First-principles data

- CsCuZnTe2 (I-4m2): r2SCAN meta-GGA volume of the unit cell (10 atoms) 300.7 Å³
- MgSnN2 (R3m): DFT (PBEsol) cell volume (hexagonal axes, 12 atoms) 168.8 Å³, volume per atom 14.07 Å³
- Ti2Ir2SiGe (P-6m2): DFT (PBEsol) unit cell volume 86.58 Å³, number of formula units Z 1
- Y3Sc3AsS5 (Cm): DFT (PBEsol) cell volume 462.3 Å³, number of atoms in the cell 24
- BaTa2O6 (P-31m): HSE06 hybrid DFT unit cell volume 141.0 Å³, number of atoms in the cell 9, volume per atom 15.67 Å³
- Mn2PdH2 (I4/mmm): r2SCAN meta-GGA unit cell volume (10 atoms) 95.50 Å³, volume per atom 9.550 Å³
- Ti2Hf3Nb2C7 (Imm2): rSCAN unit cell volume (28 atoms) 319.1 Å³
- Ni4Zn3Ga (Pmma): r2SCAN meta-GGA conventional cell volume (Z = 2) 186.6 Å³
- InB4N5 (R3m): SevenNet-0 (machine-learned potential) (remark: doubtful: it relaxed to a cell whose proportions differ from the given one's by over 8%) unit-cell volume (hexagonal axes) 221.6 Å³, number of formula units Z 3
- HfCrN (P4/nmm): BEEF-vdW unit cell volume (Z = 2) 71.87 Å³, volume per atom 11.98 Å³
- Ge3SiO8 (Cmmm): DFT (PBEsol) unit-cell volume 216.2 Å³, number of formula units Z 2, volume per atom 9.010 Å³
- HfZrTa2Si2 (Fmm2): HSE06 hybrid DFT cell volume V 413.4 Å³, number of formula units Z 4